r²SCAN+SOC run on AuCu₃V₂Nb₄ (Amm2) (remark: doubtful: it includes the strain energy of another functional's geometry) finished: mixing energy relative to Nb₂VAu₂ and Nb₂VCu₂ in the I4/mmm structure = -5.505 meV per atom